{"compound": "Sc2Mn3Cu9As7", "space_group": "P-6", "method": "PBEsol+DMFT at 600 K with a fixed double counting, paramagnetic", "charge gap of the paramagnetic DMFT solution [eV]": 0.0, "highest DMFT-calculated instantaneous local moment along the quantization axis [Bohr magnetons]": 3.86, "largest long-time local moment (z component, paramagnetic DMFT) [Bohr magnetons]": 3.75}
{"compound": "Co3NiCu6", "space_group": "R3m", "system": "double counting: fixed, bands: pbesol, kelvin: 600", "method": "PBEsol+DMFT at 600 K with a fixed double counting, paramagnetic", "charge gap of the paramagnetic DMFT solution [eV]": 0.0, "mass renormalisation factor within DMFT": 2.30, "linear specific-heat coefficient γ (DMFT, per f.u.) [mJ/(mol K²)]": 97.0, "largest long-time local moment (z component, paramagnetic DMFT) [Bohr magnetons]": 1.00, "highest DMFT-calculated instantaneous local moment along the quantization axis [Bohr magnetons]": 1.65}